DFT results

- Cd2OSe(101) surface [I-42d, No. 122], terminated by half a layer of Cd, with Se beneath: r2SCAN meta-GGA outward shift δz of outer Cd atoms with respect to mid-slab -0.66 Å